First-principles data

triclinic BaCrHfO6 (P-1)
functional: r2SCAN
unit cell volume (36 atoms): 546.8 Å³

triclinic C22H32CoN2O10 (P1)
functional: r2SCAN+rVV10
unit cell volume: 558.8 Å³
number of formula units Z: 1

Sc4TiSb5 (I4/mmm)
functional: r2SCAN
unit cell volume: 492.7 Å³
number of formula units Z: 2

tetragonal LaIr2Al2 (P4/nmm)
functional: r2SCAN
unit cell volume: 188.9 Å³
number of atoms in the cell: 10

rhombohedral SrBi2HfO6 (R3)
functional: PBEsol
unit cell volume (hexagonal axes): 461.8 Å³
number of atoms in the cell: 30
volume per atom: 15.39 Å³

orthorhombic Ti4FeNi (Cmmm)
functional: r2SCAN
unit cell volume (Z = 2): 170.9 Å³

orthorhombic MnCuAs (Pnma)
functional: r2SCAN
unit cell volume: 181.9 Å³
number of atoms in the cell: 12
volume per atom: 15.16 Å³

monoclinic Sc3BrCl2I6 (Cm)
functional: r2SCAN+D3(BJ)
unit cell volume (Z = 2): 1011 Å³

orthorhombic Co5GaC2 (Immm)
functional: PBEsol
remark: not the ground state
unit cell volume: 149.3 Å³
number of atoms in the cell: 16

tetragonal Nb2MoRu4Ag (P4/mmm)
functional: PBEsol
unit cell volume: 120.4 Å³
number of atoms in the cell: 8

beta-Ca2SiO4
functional: r2SCAN
unit cell volume (28 atoms): 343.3 Å³
volume per atom: 12.26 Å³

monoclinic Hf3ZrN2 (Cc)
functional: SevenNet-l3i5 (machine-learned potential)
unit cell volume: 378.2 Å³
number of formula units Z: 4
volume per atom: 15.76 Å³

Y3CuO (P4/mbm)
functional: r2SCAN
unit cell volume: 204.3 Å³
number of atoms in the cell: 10

trigonal Nb2CN (P3m1)
functional: PBE
unit cell volume (Z = 1): 54.81 Å³
volume per atom: 13.70 Å³

hexagonal Dy2Co7B3 (P6/mmm)
functional: PBE
unit cell volume (Z = 2): 277.7 Å³
volume per atom: 11.57 Å³

rock-salt ScN (Fm-3m)
functional: PBEsol
unit cell volume: 89.47 Å³
number of formula units Z: 4
volume per atom: 11.18 Å³

Ca2CuAuN (P4/mmm)
functional: r2SCAN
unit cell volume (5 atoms): 91.72 Å³

rhombohedral KScSe2 (R-3m)
functional: r2SCAN
unit cell volume (hexagonal axes): 313.6 Å³
number of formula units Z: 3

CsNaO (R-3m)
functional: rev-vdW-DF2
unit cell volume (hexagonal axes): 419.4 Å³
number of atoms in the cell: 18
volume per atom: 23.30 Å³

AuGe15Te8Se8 (P1)
functional: r2SCAN
unit cell volume (32 atoms): 840.6 Å³
volume per atom: 26.27 Å³

BaSrTi2O6 (R3m)
functional: MACE-MPA-0+D3(BJ) (machine-learned potential)
unit cell volume (hexagonal axes): 377.6 Å³
number of atoms in the cell: 30
volume per atom: 12.59 Å³

cubic BN (F-43m)
functional: PBE+D3
unit cell volume: 47.23 Å³
number of atoms in the cell: 8
volume per atom: 5.904 Å³

beta-Mn-type Mo3Al2C
functional: PET-MAD-S 1.6 (machine-learned potential)
unit cell volume (24 atoms): 320.3 Å³

cubic MnRuPtGa (F-43m)
functional: PET-OMat-S (machine-learned potential)
unit cell volume (16 atoms): 227.0 Å³